With DFT (LDA), we obtain for AlSb (aluminum antimonide) a unit cell volume of 227.8 Å³ and a number of atoms in the cell of 8.

With r2SCAN+rVV10, we obtain for C₁₁H₁₂O₅S (P1̄) a unit cell volume (Z = 2) of 535.9 Å³.

Calculations on KO3Br (R3m) with DFT-r2SCAN yield a cell volume V (hexagonal axes, 15 atoms) of 251.8 Å³.

With HSE06+D3, we obtain for Bi1 In1 Se1 Te1 (R3m) a unit cell volume (hexagonal axes, Z = 3) of 343.0 Å³.

With DFT-PBEsol, we obtain for Al1 Mn1 Pt1 Ti1 (F4̄3m) a unit-cell volume of 213.9 Å³ and a number of atoms in the cell of 16.

Calculations on LiTaO₃ (lithium tantalate) (P1̄) with DFT-r2SCAN yield a conventional cell volume (10 atoms) of 122.6 Å³.

With HSE06+D3(BJ), we obtain for LaBr₂ (lanthanum dibromide) (R3m) a conventional cell volume (hexagonal axes) of 285.6 Å³ and a number of formula units Z of 3.

With PET-MAD-S 1.6 (machine-learned potential), we obtain for Al4 Nb1 Ta1 (P2) a cell volume V of 293.4 Å³ and a number of formula units Z of 3.

Calculations on Ag1 As3 Au4 Ba2 (P4̄m2) with PBEsol+D3(BJ) yield a unit-cell volume (Z = 1) of 218.3 Å³.

Calculations on YLuTi2O7 (C2) with DFT-PBEsol yield a unit cell volume of 314.8 Å³ and a number of formula units Z of 2.

With rigid-ion Morse (force field), we obtain for Ba3 O9 Ti2 Zr1 (P4/mmm) a unit-cell volume (Z = 1) of 203.0 Å³ and a volume per atom of 13.53 Å³.

With DFT-r2SCAN, we obtain for As1 Ga1 Ni1 (F4̄3m) a unit cell volume (12 atoms) of 183.4 Å³.

With HSE12s, we obtain for L12 Pt3Sn (Pm-3m) a cell volume of 64.29 Å³ and a number of atoms in the cell of 4.

With EAM (force field), we obtain for Pt3NiAl4 (R3) a unit-cell volume (hexagonal axes, Z = 3) of 355.6 Å³.

With HSE06+D3, we obtain for Br2 Cu1 Sb1 Se1 (Pnma) a volume of the unit cell of 477.0 Å³ and a number of atoms in the cell of 20.

Calculations on AcAl2Si2 (P-3m1) with DFT-r2SCAN yield a unit-cell volume (Z = 1) of 115.1 Å³.

Calculations on Pt2Mo-type VNi₂ (Immm) with DFT (LDA) yield a unit cell volume (Z = 2) of 64.04 Å³ and a volume per atom of 10.67 Å³.

With DFT-r2SCAN, we obtain for RbZnPO₄ (rubidium zinc phosphate) (P2₁) a cell volume of 428.1 Å³ and a number of formula units Z of 4.

Calculations on Ge1 O4 Sn1 (I4̄m2) with DFT-r2SCAN yield a unit cell volume of 144.6 Å³ and a number of formula units Z of 2.

Calculations on B2 NiTi (Pm3̄m) with DFT-PBEsol yield a unit cell volume (2 atoms) of 26.21 Å³.

With DFT-PBEsol, we obtain for Hg1 Pb1 Se1 Te1 (P3m1) a unit-cell volume of 143.1 Å³ and a number of formula units Z of 1.

Calculations on Sr3SiSe (P3m1) with DFT-PBEsol yield a unit cell volume (5 atoms) of 166.6 Å³ and a volume per atom of 33.32 Å³.

With MS-B86bl, we obtain for fluorite-type barium bromide (Fm3̄m) a unit cell volume of 483.9 Å³ and a number of atoms in the cell of 12.

With DFT-PBE, we obtain for Cd1 O2 Zn1 (R3m) a cell volume (hexagonal axes, 12 atoms) of 173.6 Å³.

Calculations on Mg2 Se5 Zn3 (R3m) with DFT-PBE yield a unit cell volume (hexagonal axes, 30 atoms) of 748.2 Å³.

Calculations on In2 Pb1 Se4 (R3̄m) with r2SCAN+rVV10 yield a unit cell volume (hexagonal axes, Z = 3) of 553.8 Å³ and a volume per atom of 26.37 Å³.

With DFT-r2SCAN, we obtain for Bi2 Se6 Sn3 (P3̄1m) a volume of the conventional unit cell (Z = 1) of 326.3 Å³ and a volume per atom of 29.66 Å³.

With DFT-r2SCAN, we obtain for Co2 Ni1 Sc4 (R3̄m) a cell volume V (hexagonal axes, Z = 3) of 358.5 Å³ and a volume per atom of 17.07 Å³.

Calculations on CsBiH (P-1) with DFT-r2SCAN yield a volume of the conventional unit cell of 224.0 Å³ and a number of atoms in the cell of 6.

Calculations on Ir3 La1 Ni2 (P6/mmm) with MS-PBEl yield a conventional cell volume of 95.86 Å³, a number of formula units Z of 1 and a volume per atom of 15.98 Å³.

Calculations on Ge1 N4 O2 Si2 Ti1 (P1) with PET-OMAD-S (machine-learned potential) yield a unit cell volume of 134.8 Å³, a number of formula units Z of 1 and a volume per atom of 13.48 Å³.

With HSE06+D3, we obtain for triclinic silver dimolybdate a volume of the conventional unit cell of 289.7 Å³ and a number of atoms in the cell of 22.